Computed values

CuAu-ordered In0.5Al0.5As, Al(i) | r²SCAN+rVV10 with HSE06 band edges (remark: further charges may be stable) | E(2+/3+) - E_VBM: 0.69 eV | E_CBM - E(2+/3+): 0.84 eV | E(0/1+) - E_VBM: 1.52 eV | E_CBM - E(0/1+): 0.01 eV
β-gallium oxide, Ti(Ga)–Zn(Ga) complex | HSE06 | E(1+/2+) - E_VBM: 0.31 eV | E_CBM - E(1+/2+): 3.88 eV | E(0/1+) - E_VBM: 0.60 eV | E_CBM - E(0/1+): 3.58 eV | E(1-/0) - E_VBM: 4.08 eV | E_CBM - E(1-/0): 0.11 eV
Mg3ZnTe4 (space group P-43m), Te vacancy | HSE06 | E(0/2+) - E_VBM: 1.50 eV | E_CBM - E(0/2+): 1.32 eV | E(1-/0) - E_VBM: 2.56 eV | E_CBM - E(1-/0): 0.26 eV | E(2-/1-) - E_VBM: 2.61 eV | E_CBM - E(2-/1-): 0.21 eV
α-alumina (space group R-3c, #167), C(Al)–v(O) complex | r2SCAN (remark: C_Al–v_O(-2) can rearrange into a lower defect; C_Al–v_O(-4) can rearrange into a lower defect; C_Al–v_O(-4) may not be converged; C_Al–v_O can rearrange into a lower defect; the host may rearrange around C_Al–v_O(-4)) | E(4-/2-) - E_VBM: 6.24 eV
NbS4 (space group C2/c, #15), Cl(S), 8f site at (0.01, 0.15, 0.02) | r²SCAN+rVV10 with HSE06 band edges (remark: further charges may be stable) | E(1-/0) - E_VBM: 0.25 eV | E_CBM - E(1-/0): 1.35 eV
calcium hydroxychloride (space group P6_3mc, #186), O(i) | r²SCAN with HSE06 band edges (remark: further charges may be stable) | E(0/1+) - E_VBM: 0.97 eV | E_CBM - E(0/1+): 5.93 eV | E(1-/0) - E_VBM: 3.23 eV | E_CBM - E(1-/0): 3.66 eV | E(2-/1-) - E_VBM: 3.59 eV | E_CBM - E(2-/1-): 3.30 eV
ordered W0.5Mo0.5Se2 (space group P-6m2, #187), H(i) | r²SCAN+rVV10 with HSE06 band edges (remark: further charges may be stable) | E(1-/1+) - E_VBM: 1.33 eV | E_CBM - E(1-/1+): 0.09 eV
2H-tungsten diselenide, H(i) | r²SCAN+rVV10 with HSE06 band edges | E(0/1+) - E_VBM: 1.17 eV | E_CBM - E(0/1+): 0.34 eV | E(1-/0) - E_VBM: 1.45 eV | E_CBM - E(1-/0): 0.05 eV
LaV2O6(IO3) (space group Pbcm, #57), vanadium-on-La antisite | HSE06 | E(1-/0) - E_VBM: 2.63 eV | E_CBM - E(1-/0): 1.32 eV
B-type scandium oxide, v(O), on the 4i (0.03, 0, 0.66) site | HSE06 (remark: further charges may be stable) | E(1+/2+) - E_VBM: 3.73 eV | E_CBM - E(1+/2+): 1.50 eV | E(0/1+) - E_VBM: 4.14 eV | E_CBM - E(0/1+): 1.09 eV
stannite copper cadmium tin sulfide (space group I-42m, #121), Sb(Sn) | r²SCAN with HSE06 band edges | E(0/1+) - E_VBM: 0.71 eV | E_CBM - E(0/1+): 0.35 eV
Bi3B5O12 (space group Pnma, #62), Pb(Bi), on the 4c site with fractional coordinates (0.04, 0.25, 0.19) | r²SCAN+rVV10 with HSE06 band edges (remark: further charges may be stable) | E(1-/0) - E_VBM: 0.90 eV | E_CBM - E(1-/0): 3.80 eV
magnesium metagermanate ilmenite, Ge(i) | DD-RSH-CAM (remark: further charges may be stable) | E(0/1+) - E_VBM: 5.32 eV | E_CBM - E(0/1+): 2.36 eV
Sr4SbAsO (space group I4mm, #107), Li(Sr), Wyck. 4b, frac. coords. 0 0.5 0.16 | HSE06 (remark: further charges may be stable) | E(1-/0) - E_VBM: 0.02 eV | E_CBM - E(1-/0): 1.72 eV
rutile tin dioxide, O(i) | HSE06 | E(1+/2+) - E_VBM: 0.38 eV | E_CBM - E(1+/2+): 2.46 eV | E(0/1+) - E_VBM: 0.74 eV | E_CBM - E(0/1+): 2.10 eV
Th2O(PO4)2 (space group Cmce), La on Th's site | HSE06 | E(1-/0) - E_VBM: 1.47 eV | E_CBM - E(1-/0): 5.48 eV